[r²SCAN] fluorite-type Sn2Pt, -1.2% biaxial strain in the (110) plane: density = 10.63 g/cm³, mean distance to the nearest neighbour = 2.784 Å, shortest distance from Pt to its first shell of neighbours = 2.784 Å, longest distance from Pt to its first shell of neighbours = 2.815 Å, strain normal to the (110) plane = 1.528 %
[r²SCAN+rVV10] SnSbTe2 (P4/mmm, no. 123): density = 6.60 g/cm³
[r²SCAN+rVV10] amorphous hafnium titanium silicon oxide (Hf0.68Ti0.17Si0.15O2) (remark: a learned potential made the glass): density = 7.530 g/cm³, Young's modulus = 133.264 GPa, mean coordination of the cations = 5.945, mean bond length = 2.033 Å, formation energy = -3.524 eV/atom
[r²SCAN] Ni3RuSi2 (P4mm, no. 99): density = 7.946 g/cm³, mean distance to the nearest neighbour = 2.292 Å, lattice constant a = 3.402 Å, lattice constant c = 6.020 Å, mean distance from the Ru site to its 13 nearest neighbours = 2.707 Å
[HSEsol] InBiTe2 (R-3m, no. 166): density = 7.45 g/cm³, energy above competing phases = 54 meV/atom
[r²SCAN] Ga3Cu5La2 (Pm, no. 6): density = 7.41 g/cm³, energy above competing phases = 39 meV/atom, cohesive energy = 3.96 eV/atom, states at Fermi level = 0.46 per eV per atom
[r²SCAN+D3(BJ)] SnZrS3Se (P3m1, no. 156): density = 4.502 g/cm³, mean distance to the nearest neighbour = 2.593 Å, mean distance from Sn to its 6 nearest neighbours = 2.630 Å
[r²SCAN] Tl2Sr (P63/mmc, no. 194): density = 8.74 g/cm³, energy above competing phases = -48 meV/atom, cohesive energy = 2.43 eV/atom, states at Fermi level = 0.18 per eV per atom
[r²SCAN+rVV10] TaN2 (C2/m): density = 8.11 g/cm³, energy above competing phases = 61 meV/atom, cohesive energy = 7.09 eV/atom
[r²SCAN+U] Fe2F5 (C2/c, no. 15): density = 3.71 g/cm³, energy above competing phases = 38 meV/atom
[r²SCAN] Be15Ni2Ta2 (R-3m, no. 166): density = 5.96 g/cm³, energy above competing phases = 18 meV/atom, cohesive energy = 4.59 eV/atom, states at Fermi level = 0.27 per eV per atom
[LDA] Zr3LuN4 (Pm-3m, no. 221): density = 8.91 g/cm³, energy above competing phases = 6 meV/atom, states at Fermi level = 0.27 per eV per atom
[r²SCAN] GaInSr4 (P-1, no. 2): density = 3.68 g/cm³
[r²SCAN] RuCeB4 (P4/mmm, no. 123): density = 7.07 g/cm³, cohesive energy = 6.40 eV/atom, states at Fermi level = 0.439 per eV per atom
[HSE06] B1 CaO, -1.2% uniaxial strain along [110]: density = 3.395 g/cm³, mean distance to the nearest neighbour = 2.388 Å, shortest distance from Ca to its first shell of neighbours = 2.388 Å, longest distance from Ca to its first shell of neighbours = 2.405 Å, mean transverse strain = 0.260 % [expt.: unstrained CaO (lime, cubic, Fm-3m): density = 3.3 g/cm³]
[r²SCAN] AuIn3Sb4 (P4/mmm, no. 123): density = 7.905 g/cm³, mean distance to the nearest neighbour = 2.891 Å, lattice constant a = 4.245 Å, lattice constant c = 11.99 Å, mean distance from the Au site to its 6 nearest neighbours = 2.910 Å